## Nb-Ir-Ga compound Nb3Ir4Ga (#123)
r2SCAN meta-GGA results
N(E_F): 0.63 per eV per atom

## aluminum selenide (Al7Se10) (#155)
r²SCAN+rVV10 shifted to the HSE06 gap results
ordinary index n_o at 589 nm (E ⊥ c): 2.46
index of refraction for c-polarized light (589 nm): 2.47

## terbium rhodium silicide (TbRh2Si2) (#139)
r2SCAN meta-GGA results
N(E_F): 0.43 per eV per atom

## HfNb3O6 (R-3), (21-34) surface, ending in Hf0.5Nb0.5O2 (out of HfNb3O6) over Hf0.5Nb2.5O4 (out of HfNb3O6) and HfNb3O6
r2SCAN meta-GGA results
E_surf: 1.43 J/m2

## calcium lead chloride (Ca3PbCl8) (#166)
r²SCAN shifted to the HSE06 gap+SOC results
direct absorption onset at α = 1 μm⁻¹: 4.74 eV
theoretical onset energy in excess of the band gap E_g: 0.28 eV
direct absorption onset at α = 10 μm⁻¹: 4.74 eV
absorption coefficient at 589 nm from direct transitions: 0.00 per μm
maximum theoretical PV efficiency for a 0.5-micrometer-thick absorber (direct absorption only): 0.0 %

## barium silver scandium selenide (BaAgScSe3) (#11), Ag on the Ba site, at the chemical potential limit most favorable to the defect
r²SCAN+rVV10 with HSE06 band edges results
defect formation energy with E_F halfway between the VBM and CBM: 0.47 eV

## Ba2PtZrO6 (Fm-3m), Zr vacancy
HSE06 hybrid DFT results
E(3-/4-) - E_VBM: 1.00 eV
E_CBM - E(3-/4-): 2.31 eV

## lutetium copper oxide (LuCu3O3) (#204)
r²SCANh results
E_form: -1.64 eV/atom

## MoSi2-type Ti2Pd
r2SCAN meta-GGA results
minimum optical phonon frequency ω_min at the Γ point (imaginary modes negative): 151.9 cm^-1
basal-plane ρ_e-ph at 300 K: 13.87 μΩ-cm
ρ_ph(300 K) along c: 20.00 μΩ-cm
electron-phonon coupling strength λ: 0.297
electronic mean free path ℓ at 300 K: 7.810 nm

## LiNd6O4(BO3)3F2 (C2/c)
r2SCAN meta-GGA results
remark: 4f levels left out
energy above the convex hull: 0.0 meV per atom
theoretical density: 5.81 g/cm^3

## La2SiO5 (lanthanum oxyorthosilicate) (#15), ε_biax = -1.5% in the (001) plane
GGA-PBEsol results
minimum optical phonon frequency ω_min at the Γ point (imaginary modes negative): 43.01 cm^-1
average high-frequency dielectric constant: 3.635
directionally averaged long-wavelength refractive index: 1.907
experimental value: unstrained La2SiO5 (P21/c): refractive index = 1.855 (at 589 nm, middle principal value)

## Se1 Te1 (#1), N on the Se site, position 1a, x/a = 0.73, y/b = 0.77, z/c = 0.84
r²SCAN+rVV10 with HSE06 band edges results
unpaired-spin count for q = +1: 0.00
unpaired-spin count for q = 0: 1
unpaired-spin count for q = -1: 0.00

## KCuCO3 (C2/m)
HSE06 hybrid DFT results
theoretical energy gap: 3.30 eV

## Bi4 Cd2 Pb1 Si1 (#121)
PET-OMat-S (machine-learned potential) results
minimum optical phonon frequency ω_min at the Γ point (imaginary modes negative): 19.80 cm^-1

## ScHf2Ni4Si4 (Immm)
r2SCAN meta-GGA results
density of states at the Fermi level with spin-orbit coupling: 0.57 per eV per atom
binding energy per atom relative to free atoms (SOC included): 5.69 eV/atom

## rubidium barium oxide (RbBa3O2) (#59)
r2SCAN meta-GGA results
smallest principal plasma frequency ħω_p: 1.72 eV
ratio of the two largest principal plasma energies (smaller/larger): 0.62
solar absorptance of a flat surface: 57 %
T_vis (daylight, 10 nm thick film): 88 %
quasi-static Q_LSPR (−ε_1/ε_2) at 633 nm: 0.53
optical reflectance for 633 nm light: 37 %

## calcium magnesium titanium oxide (CaMgTi2O6) (#15)
HSE06 hybrid DFT results
theoretical direct band gap: 5.47 eV
theoretical band gap with SOC: 5.41 eV

## Si2CS2 (I-4m2)
HSE06 hybrid DFT results
E_form: -0.44 eV/atom

## Cu-Ga-Al compound Cu2Ga3Al (#115)
r2SCAN meta-GGA results
volume-normalized absorption cross section of a small nanosphere in water (400–700 nm): 10 μm²/μm³
volume-normalized absorption cross section of a small nanosphere in water (700–1350 nm): 3.5 μm²/μm³

## H2 O8 Se2 Zn1(0 0 1) surface (#14), O-terminated, with H, O (out of SeO), Se (out of SeO), O and O beneath, from the bulk band edges
HSE06 hybrid DFT results
surface ionization energy: 9.54 eV

## Ba-Rh-Al compound BaRhAl2 (#63)
r2SCAN meta-GGA results
width of the photon-energy range with hyperbolic dispersion: 0.00 eV
average interband contribution to Im(ε) in the 800–2500 nm range: 34

## tungsten titanium niobium carbide (WTiNb2C4) (#25)
SCAN+rVV10 results
remark: doubtful: it includes the strain energy of another functional's geometry
E_form: -0.18 eV/atom

## Cr9 O2 S22 Sr6 (#148)
r2SCAN meta-GGA results
rms vibrational amplitude of sulfur in the c direction at 298 K: 0.119 Å
u_rms,⊥c(S, 298 K): 0.109 Å

## O8 P2 Sr1 V1 Zn1 (#2)
r²SCAN+U results
EFG V_zz (Sr): -7.77 ×10²¹ V/m²
asymmetry parameter of the electric field gradient at Sr: 0.66
Sr NQCC (absolute value): 57.3 MHz
highest Sr NQR frequency: 9.20 MHz
EFG V_zz (Zn): -6.11 ×10²¹ V/m²
asymmetry parameter of the electric field gradient at Zn: 0.35